Calculated properties

Compound & Space group & Theory & γs [J m⁻²] & Φ [eV] \\
\hline
Ti2PtN & No. 63 & r2SCAN, for its lowest face & 1.80 & 4.05 \\
Sc6S5 & No. 12 & r2SCAN, for its lowest face & 0.70 & 2.80 \\